formula & symmetry & functional & result \\
\hline
CoGe$_2$ & Cmce, #64 & MACE-MPA-0 (machine-learned potential) & unit cell volume 350.3 Å³; number of formula units Z 8; volume per atom 14.60 Å³ \\
GdB$_3$C$_3$ & R3m, #160 & PBEsol & cell volume (hexagonal axes, Z = 3) 204.6 Å³ \\
Al$_7$CuSr$_2$ & P$\bar{4}$m2, #115 & r2SCAN & conventional cell volume (Z = 1) 213.4 Å³ \\
Pd$_7$V & I4/mmm, #139 & PBEsol & unit cell volume 228.5 Å³; number of atoms in the cell 16 \\
TiSeF$_8$ & P2$_1$/c, #14 & r2SCAN+rVV10 & unit cell volume (40 atoms) 558.4 Å³ \\
N$_2$BrCl & Pmma, #51 & r2SCAN+D4 & unit cell volume 248.6 Å³; number of formula units Z 2; volume per atom 31.08 Å³ \\
Ir2NiCuAl2 & P4mm & r2SCAN & volume of the conventional unit cell (12 atoms) 152.4 Å³ \\
VCuF$_7$ & Cmcm, #63 & r2SCAN+U & volume of the conventional unit cell 499.0 Å³; number of atoms in the cell 36 \\
InNaFr$_2$F$_6$ & Fm$\bar{3}$m, #225 & LDA+SOC & unit cell volume (Z = 4) 676.4 Å³ \\
Sn$_2$Mg$_2$Ba & P4/nmm, #129 & r2SCAN+rVV10 & unit-cell volume 580.5 Å³; number of formula units Z 4; volume per atom 29.02 Å³ \\
Re$_3$NbS$_2$Se$_6$ & P$\bar{6}$m2, #187 & rev-vdW-DF2 & unit-cell volume 239.8 Å³; number of atoms in the cell 12 \\
BSi$_2$As & I$\bar{4}$2d, #122 & r2SCAN & unit cell volume (Z = 4) 259.7 Å³ \\
GaBe$_2$CuS$_4$ & I$\bar{4}$, #82 & HSE06 & unit cell volume 262.4 Å³; number of atoms in the cell 16 \\
HfSr$_6$O$_8$ & Fm$\bar{3}$m, #225 & HSE06 & volume of the unit cell (Z = 4) 1037 Å³ \\
TaRbO$_3$ & Pm$\bar{3}$m, #221 & HSE06 & volume of the unit cell (5 atoms) 65.25 Å³; volume per atom 13.05 Å³ \\
Ni2ZnAs2 & P-1 & r2SCAN+rVV10 & volume of the conventional unit cell (40 atoms) 571.2 Å³ \\
Na2Mn(SO4)F2 & C2/c & r2SCAN & unit cell volume (40 atoms) 491.6 Å³ \\
Pt$_2$PdRh$_3$La$_3$Ca$_3$ & C2, #5 & HSE06 & conventional cell volume 562.3 Å³; number of formula units Z 2 \\
Pb$_2$CaO$_5$ & C2/c, #15 & HSE06 & cell volume (32 atoms) 496.8 Å³ \\
Ti$_2$NAs & R3m, #160 & HSE06 & volume of the conventional unit cell (hexagonal axes) 151.1 Å³; number of formula units Z 3 \\
Mo$_5$WTiTa & P4$_2$/mmc, #131 & PBEsol & conventional cell volume (Z = 2) 249.5 Å³; volume per atom 15.59 Å³ \\
W5Mo3 & Im-3m & LDA & unit cell volume 244.7 Å³; number of formula units Z 2 \\
Dy4Zr3O12 & P-1 & r2SCAN & conventional cell volume 251.2 Å³; number of atoms in the cell 19 \\
BaLaZr3Os2SnS & I4/mmm & r2SCAN & unit cell volume (Z = 4) 906.1 Å³; volume per atom 25.17 Å³ \\